{"compound": "monoclinic TlAg₂CaCl₈", "space_group": "P2/m", "method": "HSE06", "calculated band gap [eV]": 0.57}
{"compound": "orthorhombic Sr₃Al₂Ge₂(010)", "space_group": "Immm", "system": "9.6 Å thin film", "method": "HSE06", "calculated band gap [eV]": 0.00}
{"compound": "tetragonal Pt₅ZnP", "space_group": "P4/mmm", "method": "HSE06", "calculated band gap [eV]": 0.00}
{"compound": "monoclinic LaGa₂AlS₆", "space_group": "C2/c", "method": "HSE06", "calculated band gap [eV]": 3.23}
{"compound": "tetragonal MgB₂SiN₄", "space_group": "I4̄2m", "method": "HSE06", "calculated band gap [eV]": 4.31}
{"compound": "monoclinic SO₂", "space_group": "P2₁", "system": "under 1 GPa", "method": "CAM-B3LYP", "calculated band gap [eV]": 7.44}
{"compound": "cubic Rb₂CrI₆", "space_group": "Fm3̄m", "method": "HSE06", "calculated band gap [eV]": 0.00}
{"compound": "monoclinic Tl₂Cu₃Br₈", "space_group": "C2/m", "method": "r2SCAN+rVV10", "calculated band gap [eV]": 0.00}
{"compound": "Ag2GaAlO4", "space_group": "I-4", "method": "HSE12", "calculated band gap [eV]": 2.51}
{"compound": "chalcopyrite CdSnP₂", "space_group": "I4̄2d", "method": "HSE06", "calculated band gap [eV]": 1.14, "experimental value": "band gap = 1.2 eV"}
{"compound": "orthorhombic CrOBr", "space_group": "Pmmn", "method": "r2SCAN+U+rVV10", "calculated band gap [eV]": 1.51}
{"compound": "orthorhombic TlTeS", "space_group": "Cmcm", "system": "under 4.5 GPa", "method": "HISS", "remark": "doubtful: it relaxed to a cell whose proportions differ from the given one's by over 8%", "calculated band gap [eV]": 0.00}
{"compound": "monoclinic InGa₇N₈", "space_group": "Cm", "method": "HSE06", "calculated band gap [eV]": 2.69}
{"compound": "hexagonal Be₂AlO₂N", "space_group": "P6₃mc", "method": "r²SCAN", "calculated band gap [eV]": 5.23}
{"compound": "cubic Ca₂Ru", "space_group": "Fm3̄m", "method": "HSE06", "calculated band gap [eV]": 0.00}
{"compound": "rhombohedral K₂NaIrBr₆", "space_group": "R3̄", "method": "HSE06", "calculated band gap [eV]": 2.87}
{"compound": "triclinic Na₂CaP₂O₇", "space_group": "P1̄", "method": "GW (G₀W₀@r2SCAN)", "calculated band gap [eV]": 8.70}
{"compound": "CdSiN2", "space_group": "I-42d", "system": "-1.5% biaxial strain in the (001) plane", "method": "HSE06", "calculated band gap [eV]": 3.07}
{"compound": "hexagonal Ti₅MoGa₃", "space_group": "P6₃/mcm", "method": "r²SCAN", "calculated band gap [eV]": 0.00}
{"compound": "triclinic Mg₄Zr₁₃O₃₀", "space_group": "P1̄", "method": "DD-RSH-CAM with spin-orbit coupling", "calculated band gap [eV]": 6.74}
{"compound": "rhombohedral Be₂(BO₃)Br", "space_group": "R3̄c", "method": "HSE06", "calculated band gap [eV]": 6.28}
{"compound": "tetragonal PdCrTaO₆", "space_group": "P4₂nm", "method": "HSE06", "calculated band gap [eV]": 1.87}
{"compound": "Ir6GaAl5", "space_group": "Cmmm", "method": "HSE06", "calculated band gap [eV]": 0.00}
{"compound": "tetragonal HfV₂Pd₉", "space_group": "I4/mmm", "method": "r²SCAN", "calculated band gap [eV]": 0.00}
{"compound": "monoclinic KSiN₅O₂", "space_group": "P2₁/c", "method": "HSE12", "calculated band gap [eV]": 3.09}
{"compound": "trigonal EuZn₂P₂", "space_group": "P3̄m1", "method": "r2SCANh", "calculated band gap [eV]": 0.38}
{"compound": "orthorhombic HfSi₂GeO₈", "space_group": "Cmm2", "method": "GW (G₀W₀@r2SCAN)", "calculated band gap [eV]": 5.30}
{"compound": "monoclinic Li₁₁(PO₄)₄", "space_group": "P2₁/m", "method": "HSE06", "calculated band gap [eV]": 1.57}
{"compound": "Cd3V4(PO4)6", "space_group": "P-1", "method": "r2SCAN+U", "calculated band gap [eV]": 1.60}
{"compound": "monoclinic C₁₇H₁₇O₅P", "space_group": "P2₁", "method": "HSE06", "calculated band gap [eV]": 2.85}
{"compound": "cubic MnAl₁₂", "space_group": "Im3̄", "system": "(001) in-plane biaxial strain of +1.5%, no out-of-plane cell relaxation", "method": "vdW-DF", "calculated band gap [eV]": 0.00}
{"compound": "monoclinic BiCuO₂", "space_group": "P2₁/m", "method": "HSE06", "calculated band gap [eV]": 2.11}